Simulation summary

According to HSE06, KRb3Zn2Se4 (Cm) has a mean separation ⟨d⟩ between potassium and its 8 closest neighbors of 3.489 Å and a mean separation ⟨d⟩ between rubidium and its 8 closest neighbors of 3.535 Å.
According to G0W0 with spin-orbit coupling, monoclinic Ca2CdSe3 (Cc) has a calculated bandgap of 3.74 eV.
According to r2SCAN+U, Cu2NiO2 (C2/c) (at 300 K) has a median velocity of phonons carrying heat along the best-conducting direction of 1.9 km s⁻¹ and a median lifetime of heat-carrying phonons along the direction of highest thermal conductivity of 6.1 ps.
According to r2SCAN+rVV10, monoclinic Y6C2O (C2/m) has a plasma frequency ω_p of 2.46 eV, an rms electron group velocity at E_F of 3.05 ×10⁵ m/s, a λ × ρ_0 of 25.9 ×10⁻¹⁶ Ω m², a minimum unscreened plasma frequency of 1.38 eV, a highest plasma frequency ω_p in any direction of 3.18 eV and a resistivity scaling figure of merit ρλ for the best axis of 15.9 ×10⁻¹⁶ Ω m².